First-principles data

Calculations on Na2O2 (P-62m) with r²SCAN+rVV10 yield a unit-cell volume (Z = 3) of 143.5 Å³ and a volume per atom of 11.96 Å³.
Calculations on NiCuSb2 (P-3m1) with PBE yield a unit cell volume (4 atoms) of 75.18 Å³.
With PBEsol, we obtain for Na4H3F (P4/mmm) a volume of the conventional unit cell (Z = 1) of 107.0 Å³ and a volume per atom of 13.38 Å³.
With r²SCAN+rVV10, we obtain for PbSn2Pt3 (R32) a cell volume (hexagonal axes) of 743.9 Å³ and a number of atoms in the cell of 36.
Calculations on Ga2Si2S5O (Cm) with HSE06 yield a volume of the conventional unit cell of 363.3 Å³ and a number of formula units Z of 2.
With SevenNet-0 (machine-learned potential), we obtain for cubic perovskite europium(II) titanate a cell volume (Z = 1) of 60.96 Å³.
With PBE, we obtain for BaCs (Pm-3m) a volume of the conventional unit cell of 132.5 Å³ and a number of atoms in the cell of 2.
With PBE, we obtain for Sn5SbAs6 (Cm) a unit-cell volume of 630.5 Å³ and a number of atoms in the cell of 24.
Calculations on chalcopyrite CGSe with r2SCAN yield a volume of the conventional unit cell (Z = 4) of 349.1 Å³.
With r2SCAN, we obtain for CuZr2As (P21/m) a conventional cell volume (Z = 2) of 144.2 Å³ and a volume per atom of 18.03 Å³.
Calculations on W2La8Te4SeS (C2/m) with PBEsol yield a unit cell volume of 964.7 Å³ and a number of atoms in the cell of 32.
Calculations on Cu2TlTe2 (I4/mmm) with revPBE yield a cell volume V (Z = 2) of 269.3 Å³ and a volume per atom of 26.93 Å³.